Computed values

HSEsol predicts that C40 VSi2 (space group P6422) has a magnetic moment per formula unit of 0.37 μB. r2SCAN+U gives Ca3Cr3(AsO4)4 (space group #14) a total magnetic moment of 0.00 μB per formula unit. DFT-r2SCAN gives the actinium palladium silicide Ac2Pd6Si (space group #166) a total magnetic moment of 0.00 μB/formula unit. DFT-r2SCAN predicts that Sr3CoO4F (space group I4/mcm) has a total spin moment of 0.00 μB/formula unit. r2SCAN+U gives the iron titanium tantalum oxide FeTi3TaO10 (space group #102) a magnetic moment of 0.00 μB per formula unit. DFT-PBE predicts that the hafnium rhodium palladium silicide Hf2RhPd2Si2 (space group #55) has a net moment of 0.33 μB/formula unit. DFT-r2SCAN predicts that the lead rhodium oxide Pb2Rh2O7 (space group #227) has a magnetic moment per formula unit of 0.00 μB. mTASK gives MgMnH6 (space group P312) (remark: not the ground state) a magnetic moment of 3.00 μB/formula unit. DFT-PBEsol gives FePt2Co (space group P4/mmm) a total magnetic moment of 5.47 μB/formula unit. DFT-r2SCAN gives the molybdenum nickel silicide Mo12NiSi3 (space group #47) a magnetic moment of 0.00 μB per formula unit. r2SCAN+U predicts that Ca7Mn8AsTe8O48 (space group P1) (remark: the magnetic order is undecided) has a net moment per formula unit of 1.00 μB. vdW-DF-C09 gives MnNiP2S6 (space group #5) (remark: another spin order may be lower) a total magnetic moment of 3.0 μB per formula unit. r2SCAN+U gives the barium praseodymium vanadium oxide Ba2PrV3O11 (space group #14) (remark: 4f moments left out) a total magnetic moment per formula unit of 0.00 μB. DFT-HSE06 predicts that AgCuZnSnSe4 (space group I-4) has a total spin moment of 0.00 μB per formula unit. r2SCAN+rVV10 gives the sodium barium antimonide Na2BaSb2 (space group #139) a total spin moment of 0.00 μB per formula unit. r2SCAN+U gives the barium nickel oxide Ba3NiO4 (space group #148) a magnetic moment per formula unit of 0.00 μB.